Crystal & Symmetry & Theory & Distance to the next valence band [eV] \\
\hline
RbAuCl4 & C2/c & r2SCAN+rVV10 & 0.00 \\
AlBa$_{3}$S$_{4}$Cl & Pnma, no. 62 & r2SCAN+rVV10 & 0.00 \\
Ga$_{2}$Y$_{4}$O$_{9}$ & P2$_{1}$/c, no. 14 & r2SCAN meta-GGA & 0.00 \\
RbSnAs & P63mc & r2SCAN+rVV10 & 0.76 \\
MgCuRb$_{2}$Cl$_{5}$ & Cmc2$_{1}$, no. 36 & r2SCAN+rVV10 & 0.00 \\
Cs2K5O2Cl3 & I4/mmm & r2SCAN+rVV10 & 0.00 \\
C$_{32}$H$_{28}$Ag$_{2}$F$_{2}$N$_{2}$O$_{4}$ & P-1, no. 2 & r2SCAN+rVV10 & 0.30 \\
TaInSrO$_{5}$ & C2/c, no. 15 & r2SCAN meta-GGA & 0.14 \\
PdLi$_{2}$O$_{2}$ & Immm, no. 71 & r2SCAN meta-GGA & 0.18 \\
Fr3NbTeS3 & R3m & r2SCAN+rVV10 & 0.00 \\
GaBiSr$_{2}$S$_{5}$ & Cmc2$_{1}$, no. 36 & r2SCAN+rVV10 & 0.10 \\
CeMgPN & R-3m & r2SCAN meta-GGA & 0.00 \\
LaRbCs$_{2}$Br$_{6}$ & P2$_{1}$/c, no. 14 & r2SCAN+rVV10 & 0.00 \\
Ba$_{2}$As$_{6}$O$_{11}$ & P1, no. 1 & r2SCAN meta-GGA & 0.22 \\
C2H8CdCl2N4S2 & Pmn21 & r2SCAN+rVV10 & 0.00 \\
Cs3LaTm2Te6 & C2/m & r2SCAN+rVV10 & 0.00 \\